Simulation summary

## NbRu2Pt (C2/m)
HSE results
unit-cell volume (Z = 2): 116.2 Å³

## orthorhombic Re3Pt5 (#65)
r²SCAN results
unit-cell volume: 238.9 Å³
number of formula units Z: 2

## triclinic Y15CdIn15SiO48 (#1)
HSE results
unit-cell volume (80 atoms): 1015 Å³

## orthorhombic Bi2Se3 (#62)
PBE+D3(BJ) results
unit-cell volume: 547.3 Å³
number of atoms in the cell: 20

## cubic Sc4Bi3Sb (#221)
GGA-PBEsol results
unit-cell volume (8 atoms): 206.4 Å³

## Hf3Si3N8 (R-3m)
r²SCAN results
unit-cell volume (hexagonal axes, Z = 3): 450.2 Å³

## alpha-NbO2
HSE results
unit-cell volume (Z = 32): 1116 Å³
volume per atom: 11.62 Å³

## cubic BaIn2O4 (#227)
r²SCAN+D3(BJ) results
unit-cell volume (Z = 8): 892.4 Å³
volume per atom: 15.94 Å³

## monoclinic ordered In0.25Ga0.75P (#6)
r²SCAN results
unit-cell volume (8 atoms): 172.5 Å³

## DyVO4 (I41/amd)
r²SCAN results
unit-cell volume (Z = 4): 318.0 Å³
volume per atom: 13.25 Å³

## Ti2Ir2SiGe (Pmn21)
r²SCAN+rVV10 results
unit-cell volume (12 atoms): 176.9 Å³

## tetragonal SiAsH (#82)
r²SCAN+rVV10 results
unit-cell volume: 426.5 Å³
number of atoms in the cell: 24
volume per atom: 17.77 Å³